Simulation summary

Y₃AgIn₅ (P31m, No. 157), point defect Inᵢ⁰, 27-atom cell, μi = μi(pure element); DFT (PBEsol); formation enthalpy: 2.57 eV
Ra₂ScWO₆ (Fm3̄m, No. 225), point defect V_Ra⁰, 40-atom cell, μi = μi(pure element); r²SCAN+SOC; formation enthalpy: 3.03 eV
Y₅ScN₆ (C2/m, No. 12), point defect V_Y⁰, under Y-rich growth conditions, 2a site at x = 0, y = 0, z = 0; DFT (r2SCAN); formation enthalpy: 8.42 eV
Cr3Si-type V₃Ge, point defect Vac_V⁰, V-rich chemical potentials; DFT (r2SCAN); formation enthalpy: 2.09 eV
Ga₆NP₃As₂ (P1, No. 1), point defect N_P⁰ (site 2 of 3), 24-atom cell, μi = μi(pure element); DFT (r2SCAN); formation enthalpy: 1.46 eV
SrPb₃Te₄ (Cmmm, No. 65), point defect V_Te⁰ (next to 5 Pb and 1 Sr), 32-atom cell, μi = μi(pure element); DFT (PBEsol); formation enthalpy: 2.34 eV
Pd3Al (P4/mbm), neutral Pd vacancy (site 2 of 3), 32-atom cell, Al-rich; DFT (LDA) (remark: doubtful: a label or description may not fit the structure that was computed); formation enthalpy: 0.77 eV
tetragonal YC₂ (I4/mmm, No. 139), point defect V_C⁰, C-rich chemical potentials; DFT (r2SCAN); formation enthalpy: 0.47 eV
HfMn (Fd3̄m, No. 227), point defect V_Hf⁰, Hf-rich chemical potentials; DFT (r2SCAN); formation enthalpy: 3.41 eV
CaAgRhH₆ (F4̄3m, No. 216), point defect V_Ag⁰, 72-atom cell, μi = μi(pure element); PET-OMat-S (machine-learned potential); formation enthalpy: -0.06 eV
BiCuO₃ (Pnma, No. 62), point defect V_O⁰, 8d site (0.17, 0.5, 0.82), O-rich conditions; DFT (r2SCAN); formation enthalpy: 1.60 eV
Cs₂NaVF₆ (R3̄m, No. 166), point defect Vac_V⁰ (site 2 of 2), 40-atom cell, μi = μi(pure element); DFT (PBEsol); formation enthalpy: 8.28 eV
MgHfCuZn (F-43m), neutral Hf-on-Cu antisite, 32-atom cell, from the pure elements; r²SCAN+SOC; formation enthalpy: 1.95 eV
ScTiSnN (P-3m1), neutral Sc vacancy, 32-atom cell, from the pure elements; hybrid DFT (HSE06) (remark: doubtful: it includes the strain energy of another functional's geometry); formation enthalpy: 3.33 eV
Ga₄Al₄PAs₇ (R3, No. 146), point defect V_As⁰ (site 1 of 3), 32-atom cell, μi = μi(pure element); DFT (PBEsol); formation enthalpy: 2.26 eV
Cd2GeSe4 (I-42m), neutral Ge-on-Cd antisite, 35-atom cell, from the pure elements; PET-MAD-S 1.6+D3(BJ) (machine-learned potential); formation enthalpy: 1.99 eV
Au6In2Sn (C2/m), neutral Au vacancy (next to 5 Au, 4 In and 1 Sn), 27-atom cell, from the pure elements; PET-OMat-S (machine-learned potential); formation enthalpy: 0.23 eV
SnSb₁₁ (P3m1, No. 156), point defect V_Sn⁰, 48-atom host supercell, Sb-rich regime; DFT (r2SCAN); formation enthalpy: 1.60 eV
Ta₃W₂Mo₂P₇ (P3m1, No. 156), point defect Bᵢ⁰, 42-atom cell, μi = μi(pure element); DFT (PBEsol); formation enthalpy: 1.67 eV
Ca2ZnAsP (Cmc21), neutral As vacancy, As-rich; DFT (r2SCAN); formation enthalpy: 3.54 eV
LaScNiP₂ (P6₃mc, No. 186), point defect La_Sc⁰, 30-atom cell, μi = μi(pure element); SevenNet-l3i5 (machine-learned potential); formation enthalpy: 0.78 eV
Zr2O (P312), neutral O vacancy (site 3 of 5), 36-atom cell, Zr-rich; hybrid DFT (HSE06) (remark: doubtful: it includes the strain energy of another functional's geometry); formation enthalpy: -0.72 eV
Al₅As₃Sb₂ (R3m, No. 160), point defect V_As⁰ (site 2 of 3), 40-atom cell, μi = μi(pure element); PET-OMat-S (machine-learned potential); formation enthalpy: 3.48 eV
Ti₄CuBi₂ (C2/c, No. 15), point defect V_Bi⁰, 28-atom cell, μi = μi(pure element); DFT (LDA) (remark: doubtful: it includes the strain energy of another functional's geometry); formation enthalpy: 3.37 eV